Calculations on AgSn3Sr4 (Pmm2) with DFT-r2SCAN (remark: metallic, and in good metals electrons carry most of the heat) yield a bulk-to-shear modulus ratio of 1.79, a longitudinal speed of sound of 3.43 km/s, a shear wave velocity of 1.94 km/s, a vm of 2.15 km/s, a ΘD of 197 K and a lower limit of lattice thermal conductivity of 0.38 W/(m K).
With DFT-r2SCAN, we obtain for AlAuPdTi (F-43m) an interband ε2 at 3 eV of 14 and an interband ε2 at 5 eV of 11.
Calculations on BaO4Y2 (Pnma) (T/K = 600) with DFT-r2SCAN yield a 50% thermal conductivity accumulation frequency of 62 cm-1 and a 90% thermal conductivity accumulation frequency of 174 cm-1.
With DFT-r2SCAN, we obtain for Ge5La4Si2 (P2/m) an elastic stiffness constant C11 of 114 GPa, an elastic stiffness constant C12 of 54.6 GPa, an elastic stiffness constant C13 of 39.7 GPa, an elastic stiffness constant C22 of 138 GPa, an elastic stiffness constant C23 of 52.8 GPa and an elastic stiffness constant C33 of 120 GPa.
With DFT-r2SCAN, we obtain for ZrTi3As2 (I4mm) an interband ε2 at 0.5 eV of 50, an interband ε2 at 0.75 eV of 34, an interband ε2 at 1 eV of 33, an interband ε2 at 1.25 eV of 34, an interband ε2 at 1.5 eV of 27 and an interband ε2 at 2 eV of 18.
With SevenNet-l3i5 (machine-learned potential), we obtain for Cr3Mg4Mn4Mo4W (P-43m) an average volume per atom of 14.2 A^3/atom.
Calculations on Te on Sb's site in orthorhombic Sb2Se3 (Pnma) (site 4c at 0.03 0.25 0.17) with r2SCAN+rVV10 with HSE06 band edges (remark: further charges may be stable) yield a PL FWHM (300 K, hole capture, initial charge -1) of 0.29 eV.
With r2SCAN with HSE06 band edges, we obtain for the hydrogen interstitial in ordered In0.5Al0.5N (Pna2_1) (at the chemical potential limit most favorable to the defect) a formation energy (EF = Eg/2) of 0.84 eV.
Calculations on ordered Ba0.5Sr1.5Pd2Ag (C2) with DFT-r2SCAN yield a DOS near EF (about ±0.4 eV) of 0.353 states/eV per atom, a frequency of the highest optical mode at Γ in the computed cell of 152.8 cm-1 and an E_mix (ref. Sr2Pd2Ag and Ba2Pd2Ag, both Immm) of 3.461 meV atom⁻¹.
With DFT-HSE06, we obtain for CdI6Pb2 (P-31m) a calculated energy gap of 3.05 eV.
Calculations on GeNi2Ti5 (I4/mcm) with DFT-r2SCAN yield a λ at the reflectance dip of 520 nm and a reflectance R(λ_dip) of 49 %.
With r2SCAN+U, we obtain for CoCuF6Sr (C2) an elastic stiffness constant C44 of 36.9 GPa, an elastic stiffness constant C55 of 37.0 GPa, an elastic stiffness constant C66 of 13.6 GPa, an elastic stiffness constant C15 of 11.4 GPa, an elastic stiffness constant C25 of -14.6 GPa and an elastic stiffness constant C35 of 3.7 GPa.
With HISS, we obtain for AuMnPt6 (Fm-3m) (remark: not the ground state; doubtful) a lowest zone-centre optic mode frequency (negative when imaginary) of 85.36 cm-1.
With r2SCAN+U, we obtain for BiMnO5P (P2_1/c) a high-frequency edge of the phonon DOS of 1108 cm-1, a maximum longitudinal phonon frequency at the Gamma point of 1103 cm-1, an average phonon frequency of 406 cm-1, a Debye temperature θD from the average phonon frequency of 779 K, a largest frequency gap in the phonon band structure of 341 cm-1 and a zero-point energy (ZPE) of 75.5 meV atom⁻¹.
Calculations on AgCdZr2 (P4mm) with DFT-r2SCAN yield a shear elastic modulus of 36 GPa and a Young's modulus of elasticity of 95 GPa.
Calculations on Zr2AuAg (Pmma) with MS-PBEl (remark: doubtful: it includes the strain energy of another functional's geometry) yield a formation enthalpy of -0.42 eV atom⁻¹.
With DFT-r2SCAN, we obtain for a (100) film of Co2Ge (about 7 Å thick, with Pt for the outermost Co) (remark: doubtful) an E_vac − EF of 4.73 eV.
With DFT-HSE06, we obtain for HgInS (C2/m) a calculated minimum direct band gap of 1.80 eV, a calculated Eg (with SOC) of 1.10 eV and a calculated minimum vertical band gap in the presence of SOC of 1.70 eV.
With r2SCAN+U+rVV10, we obtain for Co2PoO3Cl2 (P21/m) a magnetization M of 0.00 Bohr magnetons per atom.
With r2SCAN+D4, we obtain for GeS4Sb4 (P-3m1) a D_calc of 4.97 g/cc, an E_compound − E_competing phases of 104 meV atom⁻¹ and a DOS(EF) of 0.03 per eV per atom.
With r2SCAN+rVV10, we obtain for AlSbSeZn (Pmn2_1) an average volume per atom of 25.7 A^3/atom.
Calculations on B2Co3Er (P6/mmm) with DFT-r2SCAN yield an unscreened free-carrier plasma energy ħω_p of 3.52 eV, a minimum Drude plasma frequency over polarization directions of 2.71 eV, a lowest bulk plasmon energy of 13.86 eV, a localized surface plasmon resonance quality factor −ε1/ε2 at 633 nm of 0.06, a percentage of solar radiation absorbed by an opaque slab of 44 % and a visible light transmittance of a 10 nm film of 26 %.
Calculations on Ga2Ge2Y (P-3m1) with DFT-r2SCAN yield a ρλ along the worst axis of 41.6 ×10⁻¹⁶ Ω m².
Calculations on Fe3O4 (P2/m) with r2SCAN+U yield a dNN(Fe–O) of 1.88 Å.